First-principles data

Compound; Symmetry; Functional; Result
Ba3Si2P4; C2/c; r2SCAN+rVV10; "distance between the nearest silicon and phosphorus atoms 2.24 Å; distance between the nearest barium and phosphorus atoms 3.18 Å"
V4Mo3Ir intermetallic; P4/mmm; r2SCAN; "distance between the nearest vanadium and molybdenum atoms 2.63 Å; distance between the nearest vanadium and iridium atoms 2.64 Å"
wurtzite LiBr; P63mc; r2SCAN; distance between the nearest lithium and bromine atoms 2.53 Å
Mg3In6Ga2 intermetallic; I4/mmm; r2SCAN; "distance between the nearest indium and gallium atoms 2.67 Å; distance between the nearest magnesium and indium atoms 2.96 Å"
Ca2NiRuO6 (calcium nickel ruthenium oxide); C2/m; r2SCAN+U; "distance between the nearest ruthenium and oxygen atoms 1.91 Å; distance between the nearest nickel and oxygen atoms 2.01 Å; distance between the nearest calcium and oxygen atoms 2.30 Å"
Heusler Co2TiGa; -; r2SCAN; "distance between the nearest cobalt and gallium atoms 2.52 Å; distance between the nearest cobalt and titanium atoms 2.52 Å"
AuSb (gold antimonide); P63/mmc; r2SCAN; "smallest gold–gold separation d_min 2.80 Å; distance between the nearest gold and antimony atoms 2.91 Å"
SrNiRuSi2 (strontium nickel ruthenium silicide); I-4m2; r2SCAN; "distance between the nearest nickel and silicon atoms 2.33 Å; distance between the nearest ruthenium and silicon atoms 2.33 Å; distance between the nearest strontium and silicon atoms 3.22 Å"
BeAlH5 (beryllium aluminum hydride); C2/c; r2SCAN; "distance between the nearest beryllium and hydrogen atoms 1.42 Å; distance between the nearest aluminum and hydrogen atoms 1.69 Å"
HfAl7; Fm-3m; r2SCAN; "smallest aluminum–aluminum separation d_min 2.86 Å; distance between the nearest hafnium and aluminum atoms 2.86 Å"
SrMn2F6; P-31m; r2SCAN+U; "distance between the nearest manganese and fluorine atoms 2.12 Å; distance between the nearest strontium and fluorine atoms 2.44 Å"
Ba4P2O; Cmce; r2SCAN+rVV10; "distance between the nearest barium and oxygen atoms 2.59 Å; distance between the nearest barium and phosphorus atoms 3.18 Å"